Simulation summary

Cr2Se9 [No. 15] by r2SCAN+rVV10 -> theoretical Eg 0.7 eV
(10-10) Al3CuTi2 surface [No. 194], 13.3 Å film by DFT-r2SCAN -> theoretical Eg 0.0 eV
amorphous Zr0.28Hf0.27La0.23Ti0.22O1.885 by r2SCAN+rVV10 (remark: a learned potential made the glass) -> optical relative permittivity ε_opt 4.58, static dielectric constant ε0 23.4
olivine-type Mn2S4Si by DFT-r2SCAN -> cv at 298 K 0.576 J/g·K
CaLaTe4Y2 [No. 10], +1.6% uniaxial strain along [001], other dimensions held by rev-vdW-DF2 -> D(E) averaged from about 0.2 eV below to about 0.2 eV above EF 0.518 states/eV per atom, strain energy per atom 2.142 meV atom⁻¹, uniaxial stress σ (positive in tension) 1.337 GPa
CaF6Sn2 [No. 2], F vacancy (V_{F}), site 2i at 0.14 0.92 0.4 by r2SCAN+rVV10 with HSE06 band edges -> (+/0) thermodynamic transition level above the valence band edge 2.99 eV, (+/0) thermodynamic transition level below the conduction band edge 1.31 eV, (0/-) thermodynamic transition level above the valence band edge 3.34 eV, (0/-) thermodynamic transition level below the conduction band edge 0.96 eV
BaN2SrZn [No. 107] by PET-OMat-S (machine-learned potential) -> bulk elastic modulus 57 GPa
CaCl6KNp [No. 163] by r2SCAN+rVV10 shifted to the HSE06 gap -> refractive index perpendicular to the c axis at 589 nm 1.66, refractive index along the c axis at 589 nm 1.63
Ba4Cu2O9Sc2 [No. 69] by DFT-r2SCAN -> volume per atom 16 Å³ per atom
O7RuY3 [No. 20] by DFT-r2SCAN -> total magnetic moment per atom 0.0 μ_B/atom
As5BGa4 [No. 119] by DFT-r2SCAN -> lowest optical-branch frequency at the BZ center (negative for an imaginary mode) 64.94 1/cm
NiRuSb2Zr2 [No. 122] by r2SCAN with spin–orbit coupling (remark: The undoped crystal's own electrons and holes change the coefficient by 10 μV/K or more up to 10¹⁸ per cm³ at 600 K and up to 10¹⁹ at 900 K, and the second set's often at heavier doping and lower temperature too. Those values, of which some even have their sign reversed, hang on the gap, and on giving electrons and holes the same relaxation time. HSE06 gives these bands a gap of 0.83 eV) -> intrinsic a-axis thermopower at 600 K -133 μV/K, intrinsic a-axis thermopower at 900 K -136 μV/K, intrinsic c-axis thermopower at room temperature 338 μV/K, intrinsic c-axis thermopower at 600 K 96 μV/K, intrinsic c-axis thermopower at 900 K 19 μV/K